DFT results

orthorhombic CaLaGaO4 (No. 62), at 600 kelvin
functional: DFT (r2SCAN)
a-axis lattice thermal conductivity of a single 100 nm grain: 1.9 W m⁻¹ K⁻¹
lattice contribution to the thermal conductivity along b within one grain of size 100 nm: 3.2 W m⁻¹ K⁻¹
lattice thermal conductivity κL of an individual 100 nm crystallite along the c axis: 2.5 W m⁻¹ K⁻¹